Simulation summary

HSE06 run on triclinic disilver dimolybdate, Ta_Mo, 2i position, fractional coordinates 0.24, 0.73, 0.04 finished: transition level above valence band (+1/0) = 0.08 eV, transition level below conduction band (+1/0) = 3.00 eV, transition level above valence band (0/-1) = 0.62 eV, transition level below conduction band (0/-1) = 2.47 eV
r2SCAN with HSE06 band edges run on beta-salt of tartar, Ag_K, reduced coordinates (0, 0.33, 0.25), position 4e finished: transition level above valence band (+1/0) = 1.61 eV, transition level below conduction band (+1/0) = 4.19 eV, transition level above valence band (0/-2) = 4.20 eV, transition level below conduction band (0/-2) = 1.59 eV
r²SCAN run on monoclinic gallium sesquioxide, Si_Ga-H_i pair finished: transition level above valence band (+2/0) = 3.07 eV
HSE06 run on β-bismuth orthoniobate, Sn_Bi, 2i position, fractional coordinates 0.22, 0.17, 0.13 finished: transition level above valence band (+1/-1) = 2.48 eV, transition level below conduction band (+1/-1) = 1.37 eV
r2SCAN with HSE06 band edges run on BaTe4O9 (C2/c), F on O's site, site 8f at 0.01 0.5 0.06 (remark: further charges may be stable) finished: transition level above valence band (+1/-1) = 2.67 eV, transition level below conduction band (+1/-1) = 1.63 eV
HSE06 run on Zn3WN4 (Pmn21), interstitial W finished: transition level above valence band (+6/+5) = 0.15 eV, transition level below conduction band (+6/+5) = 3.69 eV, transition level above valence band (+4/+3) = 1.53 eV, transition level below conduction band (+4/+3) = 2.32 eV
HSE06 run on ordered In0.5Al0.5Sb (No. 115), V_In (remark: further charges may be stable) finished: transition level above valence band (+1/-1) = 0.24 eV, transition level below conduction band (+1/-1) = 1.02 eV, transition level above valence band (-1/-2) = 0.53 eV, transition level below conduction band (-1/-2) = 0.73 eV, transition level above valence band (-2/-3) = 0.86 eV, transition level below conduction band (-2/-3) = 0.40 eV
r2SCAN+rVV10 with HSE06 band edges run on Cs2Te2 (No. 55), O_Te (remark: further charges may be stable) finished: transition level above valence band (+1/0) = 0.28 eV, transition level below conduction band (+1/0) = 1.55 eV